Simulation summary

r2SCAN and r2SCAN+rVV10 run on Zn₂TeSe [#160] (remark: signs depend on the cell's orientation) finished: Pockels coefficient (r33) = -3.75 pm/V, Pockels coefficient (r22) = 2.34 pm/V, Pockels coefficient (r13) = 1.54 pm/V, Pockels coefficient (r51) = 1.51 pm/V
r²SCAN run on kesterite Ag₂ZnSiSe₄ (remark: signs depend on the cell's orientation) finished: Pockels coefficient (r41) = -3.32 pm/V, Pockels coefficient (r63) = -2.96 pm/V, Pockels coefficient (r51) = 0.70 pm/V, Pockels coefficient (r13) = 0.34 pm/V
r²SCAN run on LiNbO3-type ZnSnO₃ (remark: signs depend on the cell's orientation) finished: Pockels coefficient (r13) = -2.21 pm/V, Pockels coefficient (r33) = -0.99 pm/V, Pockels coefficient (r51) = -0.88 pm/V, Pockels coefficient (r22) = 0.18 pm/V
r²SCAN run on Sr2Si5N8 [Pmn21] (remark: signs depend on the cell's orientation) finished: Pockels coefficient (r23) = 0.73 pm/V, Pockels coefficient (r13) = 0.55 pm/V, Pockels coefficient (r33) = -0.50 pm/V, Pockels coefficient (r42) = 0.30 pm/V, Pockels coefficient (r51) = -0.08 pm/V